Crystal, Space group, Case, Method, Remark, Trap level E_t − E_v (+1/0) [eV], Trap depth E_c − E_t (+1/0) [eV]
HfZrO4, Pc, "Al on Zr's site next to La on Hf's site, an ordered alloy", DFT-HSE06, the host may rearrange around Al_Zr–La_Hf(+1); the host may rearrange around Al_Zr–La_Hf(0), 0.60, 4.99
ZnIn₂TeSe₃, P1, Al-on-Zn substitution (Al_Zn), DFT-HSE06, -, 1.64, 0.02